First-principles data

| crystal | symmetry | theory | result |
|---|---|---|---|
| Bi1 Li6 O6 Rb1 | No. 166 | r²SCAN | cell volume (hexagonal axes, 42 atoms) 453.2 Å³ |
| HfGeTe | P4/nmm | r²SCAN | volume of the conventional unit cell 141.4 Å³; number of atoms in the cell 6; volume per atom 23.57 Å³ |
| Na2ZnF4 | P2/c | r²SCAN | volume of the conventional unit cell 189.6 Å³; number of formula units Z 2 |
| Al1 Cs2 H6 Li1 | No. 164 | r²SCAN | unit cell volume (Z = 1) 162.4 Å³; volume per atom 16.24 Å³ |
| Ca2 Fe1 H6 | No. 225 | GGA-PBE | cell volume V (Z = 4) 346.3 Å³ |
| Ba3 C4 Mg1 N8 | No. 166 | r²SCAN | volume of the unit cell (hexagonal axes) 838.7 Å³; number of atoms in the cell 48; volume per atom 17.47 Å³ |
| Cl4 Hg1 Li2 | No. 227 | r²SCAN | unit cell volume (Z = 8) 1227 Å³ |
| Co1 Ni1 Y3 | No. 12 | r²SCAN | unit cell volume (Z = 4) 457.2 Å³ |